Computed values

Ti0.75Hf0.25CuSn [P63mc], random alloy by DFT-r2SCAN => ΔH<sub>f</sub> -0.25 eV per atom
NaLiMnS2 [Cm] by DFT-PBEsol => bulk modulus 40 GPa
monoclinic Al<sub>2</sub>Au<sub>4</sub>Y<sub>3</sub> [C2/m, No. 12] by DFT-r2SCAN => real part of the dielectric constant at a wavelength of 633 nm -7.0, ε<sub>2</sub> at 633 nm 15
triclinic Ge<sub>8</sub>Se<sub>7</sub>S [P-1, No. 2], nitrogen atom occupying a sulfur lattice site, growth conditions most conducive to defect formation by r²SCAN+rVV10 with HSE06 band edges (remark: further charges may be stable) => ΔH<sub>f</sub> (E<sub>F</sub> = E<sub>VBM</sub> + E<sub>g</sub>/2) 1.78 eV
α-tellurium dioxide [P4<sub>1</sub>2<sub>1</sub>2, No. 92] by r²SCAN+rVV10 => ρ 6.06 g/cm³, signed distance to the hull of all other phases (positive above) -64 meV per atom, cohesive energy of the solid 3.85 eV per atom; vs experiment: density = 5990 kg/m³ (tetragonal 422), cohesive energy = 3.57 eV per atom (heats of formation)
L12 AuCu<sub>3</sub> [Pm-3m, No. 221] by SevenNet-0 (machine-learned potential) => polycrystalline shear modulus in the Voigt-Reuss-Hill approximation 39.27 GPa, Hill-averaged Young's modulus 107.8 GPa, elastic stiffness coefficient c<sub>11</sub> 176.9 GPa, elastic stiffness coefficient c<sub>12</sub> 123.7 GPa, elastic stiffness coefficient c<sub>44</sub> 50.98 GPa, ν (Hill average) 0.373; vs experiment: C11 = 190.7 GPa (fcc, single crystal, ordered), C12 = 138.3 GPa (fcc, single crystal, ordered), C44 = 66.3 GPa (fcc, single crystal, ordered); AuCu3 (fcc, Fm-3m): Young's modulus = 114.74 GPa (polycrystal)
monoclinic C<sub>12</sub>H<sub>4</sub>Cl<sub>4</sub>S<sub>4</sub> [P2<sub>1</sub>/c, No. 14] by r²SCAN+rVV10 => average partial charge on carbon by Bader partitioning 0.00 e, average partial charge on hydrogen by Bader partitioning 0.12 e, average partial charge on sulfur by Bader partitioning 0.10 e, average partial charge on chlorine by Bader partitioning -0.22 e
monoclinic BiSn<sub>2</sub>In<sub>3</sub> [P2<sub>1</sub>/m, No. 11] by DFT-r2SCAN => ρλ product along the least favorable axis 15.1 ×10⁻¹⁶ Ω m²
orthorhombic Rb<sub>2</sub>CsTe<sub>2</sub> [Cmcm, No. 63] by r²SCAN+rVV10 => EFG tensor eigenvalue V<sub>zz</sub> for Cs 4.59 ×10²¹ V/m², asymmetry parameter η of the Cs EFG tensor 0.25, Cs NQCC (absolute value) 0.381 MHz, highest pure quadrupole resonance frequency of cesium 0.081 MHz
monoclinic AgCoTe<sub>4</sub> [P2/m, No. 10] by BEEF-vdW => Debye temperature from elastic constants 169.0 K
hexagonal Ir<sub>12</sub>Sr<sub>2</sub>Si<sub>7</sub> [P-6, No. 174] by DFT-r2SCAN => ρλ product along the least favorable axis 75.1 ×10⁻¹⁶ Ω m²
Pm-3m ScPt(110) on Pnma GeSe(100) by r²SCAN+rVV10 => d<sub>min</sub> (film–substrate) 2.50 Å, interfacial dipole -0.51 eV
Sc4RuGa3 [Pmm2] by DFT-r2SCAN => Sc 3d orbital occupancy per atom 1.8, band center ε_3d − E<sub>F</sub> of occupied Sc states -1.60 eV, Ru 4d orbital occupancy per atom 7.5, band center ε_4d − E<sub>F</sub> of occupied Ru states -2.06 eV, Ga 4s orbital occupancy per atom 1.2, band center ε_4s − E<sub>F</sub> of occupied Ga states -6.59 eV
Ir (111) in contact with BaWO<sub>4</sub> (001) (scheelite type) by r²SCAN+rVV10 with HSE06 band edges => electron injection barrier 2.42 eV
orthorhombic LiYC<sub>2</sub>N<sub>4</sub> [Pbcn, No. 60] by DFT-r2SCAN => energy separation between the two highest valence bands 0.00 eV
tetragonal TiHf<sub>4</sub>N<sub>5</sub> [I4/m, No. 87] by DFT-r2SCAN => theoretical band gap including spin-orbit coupling 0.00 eV
Ag2CoGe2Te5 [Cm] by r²SCAN+rVV10 => net magnetic moment μ 0.00 μB/atom
monoclinic Ti<sub>2</sub>Li<sub>6</sub>O<sub>7</sub> [C2/c, No. 15] by AFQMC on the volume (with the RPA's size correction) => AFQMC bulk modulus 118.4 GPa, AFQMC equilibrium volume 8.99 Å3/atom, auxiliary-field quantum Monte Carlo correction to the volume 0.0 %
trigonal NpCdKBr<sub>6</sub> [P-31c, No. 163] by r²SCAN+U => E above hull 34 meV per atom, ρ 4.33 g/cm³
monoclinic RaPuP<sub>2</sub>O<sub>8</sub> [C2/c, No. 15] by r²SCAN shifted to the HSE06 gap => energy at which direct absorption first reaches 1 per micrometre 3.31 eV, theoretical absorption onset energy minus bandgap 0.05 eV, energy at which direct absorption first reaches 10 per micrometre 4.37 eV, direct absorption coefficient at 589 nm 0.00 per μm, photovoltaic efficiency limit of a 0.5 μm film from direct optical transitions 2.0 %
monoclinic AlInAsSb [P2<sub>1</sub>/m, No. 11], in the InAlPSb lattice by mBEEF => theoretical energy gap 0.00 eV
orthorhombic CaSr<sub>3</sub>O<sub>4</sub> [Cmmm, No. 65] by DFT-r2SCAN => theoretical lowest direct bandgap 3.771 eV
LaRhPtGe2 [P4/nmm] by DFT-r2SCAN => Pt 5d orbital occupancy per atom 8.9, band center ε_5d − E<sub>F</sub> of occupied Pt states -4.11 eV, Ge 4s orbital occupancy per atom 1.4, band center ε_4s − E<sub>F</sub> of occupied Ge states -9.17 eV, Ge 4p orbital occupancy per atom 2.7, band center ε_4p − E<sub>F</sub> of occupied Ge states -3.69 eV
orthorhombic AuPt<sub>2</sub>Ca<sub>3</sub> [Cmmm, No. 65] by DFT-r2SCAN => a 4.966 Å, b-axis length 14.84 Å, c-axis lattice parameter 3.553 Å, ρ 8.973 g/cm³, avg. NN distance r<sub>NN</sub> 3.017 Å, minimum nearest-neighbour distance 3.010 Å